Computed values

Compound & Space group & Theory & Effective density of valence states at 300 K [per cm³] & Distance to the next valence band of its spin [eV] & Distance to the valence top of the other spin [eV] \\
\hline
NaPuO(PO4) & C2/c & r2SCAN & 8.5e+20 & 0.21 & 1.76 \\